formula	space group	functional	remark	result
V<sub>3</sub>OI<sub>7</sub>	P3m1, trigonal	HSE06	-	max. abs. magnetic moment per V atom (within atomic spheres) 1.60 Bohr magnetons
Li<sub>4</sub>MnGeO<sub>6</sub>	C2, monoclinic	HSE06	-	max. abs. magnetic moment per Mn atom (within atomic spheres) 2.64 Bohr magnetons
monoclinic Tm2CuB4O10	#14	HSE06	4f moments left out	max. abs. magnetic moment per Cu atom (within atomic spheres) 0.75 Bohr magnetons
CsCu<sub>2</sub>PdCl<sub>8</sub>	C2/m, monoclinic	HSE06	-	max. abs. magnetic moment per Cu atom (within atomic spheres) 0.60 Bohr magnetons; max. abs. magnetic moment per Pd atom (within atomic spheres) 0.46 Bohr magnetons
NiSn<sub>3</sub>F<sub>9</sub>	Cc, monoclinic	HSE06	-	max. abs. magnetic moment per Ni atom (within atomic spheres) 1.75 Bohr magnetons; max. abs. magnetic moment per Sn atom (within atomic spheres) 0.13 Bohr magnetons
BaCu<sub>2</sub>GaSe<sub>4</sub>	I-42m, tetragonal	HSE06	-	max. abs. magnetic moment per Cu atom (within atomic spheres) 0.19 Bohr magnetons
La<sub>2</sub>AgPdO<sub>6</sub>	P-1, triclinic	HSE06	-	max. abs. magnetic moment per Ag atom (within atomic spheres) 0.44 Bohr magnetons; max. abs. magnetic moment per O atom (within atomic spheres) 0.13 Bohr magnetons
SrMn<sub>3</sub>(P<sub>2</sub>O<sub>7</sub>)<sub>2</sub>	P2<sub>1</sub>/c, monoclinic	HSE06	-	max. abs. magnetic moment per Mn atom (within atomic spheres) 4.29 Bohr magnetons